formula & theory & remark & result \\
\hline
SrMg$_2$N$_2$(0001) (P$\bar{3}$m1)/CuGaS$_2$(110) (I$\bar{4}$2d) junction, coincidence cell 2 & r2SCAN+rVV10 with HSE06 band edges & - & E$_v$(SrMg$_2$N$_2$) - E$_v$(CuGaS$_2$) -0.375 eV; E$_c$(SrMg$_2$N$_2$) - E$_c$(CuGaS$_2$) 0.386 eV \\
PbSe(100) (Fm$\bar{3}$m)/LaP(100) (Fm$\bar{3}$m) junction & r2SCAN+rVV10 with HSE06 band edges & - & E$_v$(PbSe) - E$_v$(LaP) 0.456 eV; E$_c$(PbSe) - E$_c$(LaP) 0.692 eV \\
TiS$_3$(10$\bar{1}$) (P2$_1$/m)/ZnF$_2$(110) (P4$_2$/mnm) junction & r2SCAN+rVV10 with HSE06 band edges & - & E$_v$(TiS$_3$) - E$_v$(ZnF$_2$) 4.84 eV; E$_c$(TiS$_3$) - E$_c$(ZnF$_2$) -0.223 eV \\
Pnnm PtO2(110) on F-43m CuCl(110) & r2SCAN+rVV10 with HSE06 band edges & - & E$_v$(PtO$_2$) - E$_v$(CuCl) -0.31 eV; E$_c$(PtO$_2$) - E$_c$(CuCl) -0.56 eV \\
Ca$_2$Sn(001) (Pnma)/HfS$_2$(0001) (P$\bar{3}$m1) junction & r2SCAN+rVV10 with HSE06 band edges & - & E$_v$(Ca$_2$Sn) - E$_v$(HfS$_2$) 1.73 eV; E$_c$(Ca$_2$Sn) - E$_c$(HfS$_2$) 0.26 eV \\
CuScS$_2$(11$\bar{2}$0) (P3m1)/LaCuOS(001) (P4/nmm) junction & r2SCAN+rVV10 with HSE06 band edges & - & E$_v$(CuScS$_2$) - E$_v$(LaCuOS) -0.0715 eV; E$_c$(CuScS$_2$) - E$_c$(LaCuOS) -1.08 eV \\
CaMg$_2$As$_2$(0001) (P$\bar{3}$m1)/Cs$_2$PbCl$_6$(111) (Fm$\bar{3}$m) junction & r2SCAN+rVV10 with HSE06 band edges & - & E$_v$(CaMg$_2$As$_2$) - E$_v$(Cs$_2$PbCl$_6$) 1.54 eV; E$_c$(CaMg$_2$As$_2$) - E$_c$(Cs$_2$PbCl$_6$) 0.956 eV \\
P63/mmc LiO(0001) on I-42d ZnSnP2(101) & r2SCAN+rVV10 with HSE06 band edges & - & E$_v$(LiO) - E$_v$(ZnSnP$_2$) -0.16 eV; E$_c$(LiO) - E$_c$(ZnSnP$_2$) 2.49 eV \\
CdS(110) (F$\bar{4}$3m)/La$_2$SiO$_5$(10$\bar{1}$) (P2$_1$/c) junction & r2SCAN+rVV10 with HSE06 band edges & - & E$_v$(CdS) - E$_v$(La$_2$SiO$_5$) 1.49 eV; E$_c$(CdS) - E$_c$(La$_2$SiO$_5$) -2.65 eV \\
Na$_2$S(110) (Fm$\bar{3}$m)/Cu$_2$CdSnTe$_4$(001) (I$\bar{4}$2m) junction & r2SCAN+rVV10 with HSE06 band edges & - & E$_v$(Na$_2$S) - E$_v$(Cu$_2$CdSnTe$_4$) -1.42 eV; E$_c$(Na$_2$S) - E$_c$(Cu$_2$CdSnTe$_4$) 1.65 eV \\
Cu$_2$CdSnTe$_4$(001) (I$\bar{4}$2m)/Mg$_3$Sb$_2$(10$\bar{1}$1) (P$\bar{3}$m1) junction & r2SCAN+rVV10 with HSE06 band edges & - & E$_v$(Cu$_2$CdSnTe$_4$) - E$_v$(Mg$_3$Sb$_2$) -0.379 eV; E$_c$(Cu$_2$CdSnTe$_4$) - E$_c$(Mg$_3$Sb$_2$) -0.384 eV \\
CdSe(110) (F$\bar{4}$3m)/InGaAs$_2$(100) (P$\bar{4}$m2) [zincblende (110)] junction & r2SCAN+rVV10 & not checked against measurements & E$_v$(CdSe) - E$_v$(InGaAs$_2$) -0.84 eV; E$_c$(CdSe) - E$_c$(InGaAs$_2$) -0.16 eV \\
BaTiO$_3$(110) (P4mm)/MnF$_2$(100) (P4$_2$/mnm) junction & r2SCAN+rVV10 with HSE06 band edges & - & E$_v$(BaTiO$_3$) - E$_v$(MnF$_2$) -0.501 eV; E$_c$(BaTiO$_3$) - E$_c$(MnF$_2$) -2.03 eV \\
P63/mmc MoS2(0001) on Fm-3m PbF2(111) & r2SCAN+rVV10 with HSE06 band edges & - & E$_v$(MoS$_2$) - E$_v$(PbF$_2$) 1.78 eV; E$_c$(MoS$_2$) - E$_c$(PbF$_2$) -2.20 eV \\
R-3m RbTbSe2(0001) on Fm-3m SrO(100) & r2SCAN+rVV10 with HSE06 band edges & 4f levels left out & E$_v$(RbTbSe$_2$) - E$_v$(SrO) 2.50 eV; E$_c$(RbTbSe$_2$) - E$_c$(SrO) 0.269 eV \\
MgF$_2$(101) (P4$_2$/mnm)/CaAl$_4$O$_7$(100) (C2/c) junction & r2SCAN+rVV10 with HSE06 band edges & - & E$_v$(MgF$_2$) - E$_v$(CaAl$_4$O$_7$) -2.35 eV; E$_c$(MgF$_2$) - E$_c$(CaAl$_4$O$_7$) 1.40 eV \\
PbTiO$_3$(100) (P4mm)/Ge(100) (Fd$\bar{3}$m) junction & r2SCAN+rVV10 with HSE06 band edges & - & E$_v$(PbTiO$_3$) - E$_v$(Ge) -2.41 eV; E$_c$(PbTiO$_3$) - E$_c$(Ge) -0.220 eV \\
InSe(0001) (R3m)/BaSe$_3$(101) (P$\bar{4}$2$_1$m) junction & r2SCAN+rVV10 with HSE06 band edges & - & E$_v$(InSe) - E$_v$(BaSe$_3$) -0.33 eV; E$_c$(InSe) - E$_c$(BaSe$_3$) -1.06 eV \\
TmNiSb(110) (F$\bar{4}$3m)/Sr$_2$NI(10$\bar{1}$4) (R$\bar{3}$m) junction & r2SCAN+rVV10 with HSE06 band edges & 4f levels left out & E$_v$(TmNiSb) - E$_v$(Sr$_2$NI) 1.43 eV; E$_c$(TmNiSb) - E$_c$(Sr$_2$NI) -0.988 eV \\
CuI(110) (F$\bar{4}$3m)/AlInN$_2$(100) (Pmc2$_1$) [wurtzite (11-20)] junction & r2SCAN+rVV10 with HSE06 band edges & - & E$_v$(CuI) - E$_v$(AlInN$_2$) 1.22 eV; E$_c$(CuI) - E$_c$(AlInN$_2$) 1.26 eV \\
In$_2$O$_3$(100) (Ia$\bar{3}$)/GeO$_2$(10$\bar{1}$1) (P3$_1$21) junction & r2SCAN+rVV10 with HSE06 band edges & - & E$_v$(In$_2$O$_3$) - E$_v$(GeO$_2$) 2.22 eV; E$_c$(In$_2$O$_3$) - E$_c$(GeO$_2$) -0.61 eV \\
F-43m CdS(110) on P63/m Ba4Ta2O9(0001), fit 2 & r2SCAN+rVV10 with HSE06 band edges & - & E$_v$(CdS) - E$_v$(Ba$_4$Ta$_2$O$_9$) 0.820 eV; E$_c$(CdS) - E$_c$(Ba$_4$Ta$_2$O$_9$) -2.67 eV \\
P-4m2 CdZnTe2(100) [zincblende (110)] on P63/mmc SrCuAs(10-10) & r2SCAN+rVV10 with HSE06 band edges & - & E$_v$(CdZnTe$_2$) - E$_v$(SrCuAs) -1.43 eV; E$_c$(CdZnTe$_2$) - E$_c$(SrCuAs) -0.43 eV \\
CsPbBr$_3$(010) (Pnma)/GaAs(110) (F$\bar{4}$3m) junction & r2SCAN+rVV10 with HSE06 band edges & - & E$_v$(CsPbBr$_3$) - E$_v$(GaAs) -0.749 eV; E$_c$(CsPbBr$_3$) - E$_c$(GaAs) -0.388 eV \\
MgSiN$_2$(100) (Pna2$_1$)/SnO$_2$(100) (P4$_2$/mnm) junction & r2SCAN+rVV10 with HSE06 band edges & - & E$_v$(MgSiN$_2$) - E$_v$(SnO$_2$) 1.20 eV; E$_c$(MgSiN$_2$) - E$_c$(SnO$_2$) 3.93 eV \\
P4/nmm LaSF(001) on P63mc PbI2(0001) [4H polytype] & r2SCAN+rVV10 with HSE06 band edges & - & E$_v$(LaSF) - E$_v$(PbI$_2$) -0.266 eV; E$_c$(LaSF) - E$_c$(PbI$_2$) -0.111 eV \\
Sr$_2$PdO$_3$(001) (Immm)/CaF$_2$(110) (Fm$\bar{3}$m) junction & r2SCAN+rVV10 with HSE06 band edges & - & E$_v$(Sr$_2$PdO$_3$) - E$_v$(CaF$_2$) 4.40 eV; E$_c$(Sr$_2$PdO$_3$) - E$_c$(CaF$_2$) -3.07 eV \\
RbI(100) (Fm$\bar{3}$m)/BN(100) (F$\bar{4}$3m) junction & r2SCAN+rVV10 with HSE06 band edges & - & E$_v$(RbI) - E$_v$(BN) -0.56 eV; E$_c$(RbI) - E$_c$(BN) -1.75 eV \\
Pbcn Rh2O3(100) on I41/a SrWO4(001) & r2SCAN+rVV10 with HSE06 band edges & - & E$_v$(Rh$_2$O$_3$) - E$_v$(SrWO$_4$) 2.65 eV; E$_c$(Rh$_2$O$_3$) - E$_c$(SrWO$_4$) -0.741 eV \\
Sr$_3$V$_2$O$_8$(0001) (R$\bar{3}$m)/AlF$_3$(0001) (R$\bar{3}$c) junction & r2SCAN+rVV10 with HSE06 band edges & - & E$_v$(Sr$_3$V$_2$O$_8$) - E$_v$(AlF$_3$) 9.01 eV; E$_c$(Sr$_3$V$_2$O$_8$) - E$_c$(AlF$_3$) 3.50 eV \\
HfSe$_2$(0001) (P$\bar{3}$m1)/ZrO$_2$(111) (Fm$\bar{3}$m) junction, coincidence cell 2 & r2SCAN+rVV10 with HSE06 band edges & - & E$_v$(HfSe$_2$) - E$_v$(ZrO$_2$) 2.31 eV; E$_c$(HfSe$_2$) - E$_c$(ZrO$_2$) -1.69 eV \\
YCuO$_2$(10$\bar{1}$0) (P6$_3$/mmc)/Li$_2$PdO$_2$(001) (Immm) junction & r2SCAN+rVV10 with HSE06 band edges & - & E$_v$(YCuO$_2$) - E$_v$(Li$_2$PdO$_2$) 0.326 eV; E$_c$(YCuO$_2$) - E$_c$(Li$_2$PdO$_2$) 1.01 eV \\